According to PBEsol, Ti3CN2 in #71 has a resistivity at 300 K of a square wire 8 nm wide of 17.3 μΩ cm.